{"formula": "caesium tetrafluorobromate", "sg": "Immm, #71", "case": "neutral cesium vacancy, 24 atoms per supercell", "xc": "PBE", "total spin moment per cell [μ_B]": 0.998, "maximum site-projected spin moment [μ_B]": 0.120}
{"formula": "ordered Ge0.5Si2.5N4", "sg": "Pm, #6", "case": "neutral silicon vacancy (site 4 of 5), 28 atoms per supercell", "xc": "RPBE+D3", "total spin moment per cell [μ_B]": 4, "maximum site-projected spin moment [μ_B]": 0.634}
{"formula": "calcite-type aluminum orthoborate", "sg": "R-3c, #167", "case": "phosphorus incorporated on the oxygen sublattice, 4.17% P doping", "xc": "LDA", "total spin moment per cell [μ_B]": 1, "maximum site-projected spin moment [μ_B]": 0.808}
{"formula": "monoclinic sodium hydroxide", "case": "nitrogen incorporated on the oxygen sublattice, substituted fraction x = 1/8", "xc": "PBEsol", "total spin moment per cell [μ_B]": 1}
{"formula": "TiSiC2", "sg": "P63mc, #186", "case": "bismuth incorporated on the titanium sublattice, 25% Bi doping", "xc": "PBE", "total spin moment per cell [μ_B]": 1, "maximum site-projected spin moment [μ_B]": 0.341}
{"formula": "ordered Mg0.25Zn0.75S", "sg": "P3m1, #156", "case": "arsenic incorporated on the sulfur sublattice (site 2 of 4), 6.25% As doping", "xc": "optB88-vdW", "remark": "doubtful: the moment doesn't fit the electron count, so bands are partly filled on this k-mesh", "total spin moment per cell [μ_B]": 0.561, "maximum site-projected spin moment [μ_B]": 0.265}
{"formula": "ordered Sc0.625Al0.375N", "sg": "P-6m2, #187", "case": "carbon incorporated on the nitrogen sublattice (site 1 of 5), 12.5% C doping", "xc": "WC", "remark": "doubtful: the moment doesn't fit the electron count, so bands are partly filled on this k-mesh", "total spin moment per cell [μ_B]": 0.891, "maximum site-projected spin moment [μ_B]": 0.291}
{"formula": "ScInSi2O7", "sg": "C2, #5", "case": "neutral silicon vacancy, 33 atoms per supercell", "xc": "r2SCAN+rVV10", "total spin moment per cell [μ_B]": 4, "maximum site-projected spin moment [μ_B]": 0.999}
{"formula": "B1 cesium iodide", "case": "selenium incorporated on the iodine sublattice, substituted fraction x = 1/16", "xc": "PBEsol", "total spin moment per cell [μ_B]": 1, "maximum site-projected spin moment [μ_B]": 0.344}
{"formula": "ordered Sn0.5Ge0.5O2", "sg": "Pmn21, #31", "case": "neutral tin vacancy, 24 atoms per supercell", "xc": "PBEsol", "total spin moment per cell [μ_B]": 4.001, "maximum site-projected spin moment [μ_B]": 0.562}
{"formula": "ordered Mg0.5Cd0.5Te", "sg": "R3m, #160", "case": "vanadium incorporated on the cadmium sublattice, 14.3% V doping, in-plane biaxial strain of +0.75%, (0001) orientation (pseudocubic {111})", "xc": "PBEsol", "total spin moment per cell [μ_B]": 3, "maximum site-projected spin moment [μ_B]": 2.459}
{"formula": "hafnium orthosilicate", "sg": "Cmmm, #65", "case": "phosphorus incorporated on the oxygen sublattice (next to 1 Si), 25% P doping", "xc": "PBEsol", "remark": "doubtful: the moment doesn't fit the electron count, so bands are partly filled on this k-mesh", "total spin moment per cell [μ_B]": 0.860, "maximum site-projected spin moment [μ_B]": 0.322}
{"formula": "beta-silicon nitride", "case": "aluminum incorporated on the silicon sublattice, substituted fraction x = 1/12", "xc": "PBEsol", "remark": "doubtful: the moment doesn't fit the electron count, so bands are partly filled on this k-mesh", "total spin moment per cell [μ_B]": 0.775, "maximum site-projected spin moment [μ_B]": 0.141}
{"formula": "HgCd2S2Se", "sg": "P3m1, #156", "case": "copper incorporated on the cadmium sublattice (next to 1 S and 3 Se), substituted fraction x = 1/8", "xc": "PBE", "remark": "doubtful: the moment doesn't fit the electron count, so bands are partly filled on this k-mesh", "total spin moment per cell [μ_B]": 0.521, "maximum site-projected spin moment [μ_B]": 0.156}
{"formula": "Cs2NaBiF6", "sg": "P4/mmm", "case": "neutral Bi interstitial, 30-atom cell", "xc": "PBE+D4", "remark": "doubtful: the moment doesn't fit the electron count, so bands are partly filled on this k-mesh", "total spin moment per cell [μ_B]": 2.333, "maximum site-projected spin moment [μ_B]": 1.847}
{"formula": "GeSi2", "sg": "C2/m", "case": "neutral Ge vacancy, 36-atom cell", "xc": "LDA", "total spin moment per cell [μ_B]": 0.000, "maximum site-projected spin moment [μ_B]": 0.000}